DFT results

r²SCAN+rVV10 predicts that AgMn2InTe4 [#121] has a total magnetic moment of 0.00 μB per formula unit.
r²SCAN gives GdYMg2Au4 [#123] a total magnetic moment of 7.42 μB per formula unit.
r²SCAN predicts that Ni3IrO8 [#10] has a total magnetic moment of 2.21 μB per formula unit.
PBE predicts that Cs3NaTe [#221] has a total magnetic moment of 0.00 μB per formula unit.
PBEsol+SOC gives Co2NiO3 [#164] (remark: not the ground state) a total magnetic moment of 5.75 μB per formula unit.
r²SCAN+U+rVV10 predicts that CrTiF7 [#20] has a total magnetic moment of 0.00 μB per formula unit.
r²SCAN gives LiGdPt4 [#216] a total magnetic moment of 7.25 μB per formula unit.
HSE06 predicts that LiCr2IO6 [#146] has a total magnetic moment of 0.00 μB per formula unit.
r²SCAN gives Sc2Mg2Zr [#139] (remark: the magnetic order is undecided) a total magnetic moment of 1.16 μB per formula unit.
PBE+U gives MnZn7O8 [#156] (remark: another spin order may be lower) a total magnetic moment of 5.01 μB per formula unit.
PBE gives SrAuSi3 [I4mm] a total magnetic moment of 0.00 μB per formula unit.
r²SCAN+U+rVV10 gives NiRe2O8·4H2O [P-1] a total magnetic moment of 2.00 μB per formula unit.
rev-vdW-DF2 gives YHfGa6 [#123] a total magnetic moment of 0.00 μB per formula unit.
r²SCAN+rVV10 predicts that NaC7 [#10] has a total magnetic moment of 0.00 μB per formula unit.
r²SCAN gives Cr4AgZnSe8 [#216] a total magnetic moment of 11.28 μB per formula unit.
r²SCAN+rVV10 gives LiReCl6 [#12] a total magnetic moment of 0.00 μB per formula unit.